Computed values

crystal & symmetry & theory & remark & result \\
\hline
CoMn2S4 & C2/m & r2SCAN & - & frequency of the highest phonon mode 340 cm⁻¹; average phonon wavenumber 198 cm⁻¹; first-moment Debye temperature 380 K; largest gap in the phonon spectrum 0 cm⁻¹; zero-point vibrational energy (ZPVE) 36.8 meV atom⁻¹; heat capacity per unit mass at constant volume and 298 K 0.540 J/(g K) \\
ZnMn3Cr8S16 & R3m & r2SCAN & - & frequency of the highest phonon mode 389 cm⁻¹; average phonon wavenumber 247 cm⁻¹; first-moment Debye temperature 473 K; largest gap in the phonon spectrum 0 cm⁻¹; zero-point vibrational energy (ZPVE) 45.9 meV atom⁻¹; heat capacity per unit mass at constant volume and 298 K 0.530 J/(g K) \\
In3TeSe3 & R-3 & r2SCAN+rVV10 & may be too low, without LO-TO splitting & frequency of the highest phonon mode 206 cm⁻¹ \\
CsTmS$_2$ & R$\bar{3}$m & r2SCAN+rVV10 & - & frequency of the highest phonon mode 298 cm⁻¹; frequency of the highest longitudinal optical (LO) mode at the Γ point 298 cm⁻¹; average phonon wavenumber 156 cm⁻¹; first-moment Debye temperature 299 K; largest gap in the phonon spectrum 38 cm⁻¹; zero-point vibrational energy (ZPVE) 29.0 meV atom⁻¹ \\